Q: What does r2SCAN+rVV10 give for La6Bi5Se (No. 12)?
A: The La–Se nearest-neighbor distance is 3.21 angstrom and the La–Bi nearest-neighbor distance is 3.27 angstrom.

Task: estimate the r2SCAN+U+rVV10 result for CsKNi2Cl8 (R-3).
Answer: Ni–Cl nearest-neighbor distance 2.15 angstrom, K–Cl nearest-neighbor distance 3.12 angstrom and Cs–Cl nearest-neighbor distance 3.54 angstrom

Q: What does DFT (r2SCAN) give for Ti8IrSi2 (No. 12)?
A: The Ti–Si nearest-neighbor distance is 2.56 angstrom and the Ti–Ir nearest-neighbor distance is 2.58 angstrom.

Task: estimate the DFT (r2SCAN) result for Tb(SO4)F·H2O (P21/c).
Answer: H–O nearest-neighbor distance 0.97 angstrom, S–O nearest-neighbor distance 1.46 angstrom and Tb–F nearest-neighbor distance 2.22 angstrom

Task: estimate the r2SCAN+rVV10 result for Li2SrCaCl6 (R3).
Answer: Li–Cl nearest-neighbor distance 2.47 angstrom, Ca–Cl nearest-neighbor distance 2.73 angstrom and Sr–Cl nearest-neighbor distance 2.85 angstrom

Task: estimate the r2SCAN+rVV10 result for Tl2InPaTe4 (P2/m).
Answer: Pa–Te nearest-neighbor distance 3.06 angstrom, In–Te nearest-neighbor distance 3.11 angstrom and Tl–Te nearest-neighbor distance 3.38 angstrom

Q: What does r2SCAN+U give for chalcomenite (CuSeO3·2H2O)?
A: The H–O nearest-neighbor distance is 0.97 angstrom, the Se–O nearest-neighbor distance is 1.71 angstrom and the Cu–O nearest-neighbor distance is 1.96 angstrom.

Q: What does r2SCAN+rVV10 give for Np2Br3Cl3 (No. 174)?
A: The Np–Cl nearest-neighbor distance is 2.91 angstrom and the Np–Br nearest-neighbor distance is 3.05 angstrom.

Q: What does r2SCAN+U+rVV10 give for Tl3V2Cl7 (No. 65)?
A: The V–Cl nearest-neighbor distance is 2.44 angstrom and the Tl–Cl nearest-neighbor distance is 3.32 angstrom.

Task: estimate the DFT (r2SCAN) result for Ta2Mo3 (No. 166).
Answer: NN Mo–Mo separation 2.73 angstrom and Ta–Mo nearest-neighbor distance 2.75 angstrom

Task: estimate the DFT (r2SCAN) result for Y3Rh9Sn3Ge2 (No. 189).
Answer: Rh–Ge nearest-neighbor distance 2.45 angstrom, Rh–Sn nearest-neighbor distance 2.72 angstrom and Y–Rh nearest-neighbor distance 2.89 angstrom

Task: estimate the DFT (r2SCAN) result for Pd2PtAu3 (No. 2).
Answer: Pd–Pt nearest-neighbor distance 2.75 angstrom, Pd–Au nearest-neighbor distance 2.81 angstrom and NN Au–Au separation 2.82 angstrom

Q: What does DFT (r2SCAN) give for Hf2Pd2Cu2InGa (P-4m2)?
A: The Hf–Cu nearest-neighbor distance is 2.71 angstrom, the Hf–Pd nearest-neighbor distance is 2.71 angstrom, the Pd–Ga nearest-neighbor distance is 2.71 angstrom and the Cu–In nearest-neighbor distance is 2.81 angstrom.

Q: What does DFT (r2SCAN) give for HfZr3Co4 (No. 47)?
A: The Hf–Co nearest-neighbor distance is 2.75 angstrom and the Zr–Co nearest-neighbor distance is 2.76 angstrom.

Task: estimate the r2SCAN+rVV10 result for Ce3OsI3 (No. 11).
Answer: Ce–Os nearest-neighbor distance 2.60 angstrom and Ce–I nearest-neighbor distance 3.24 angstrom

Task: estimate the r2SCAN+rVV10 result for Ba5P5Br3 (No. 12).
Answer: NN P–P separation 2.15 angstrom, Ba–P nearest-neighbor distance 3.00 angstrom and Ba–Br nearest-neighbor distance 3.30 angstrom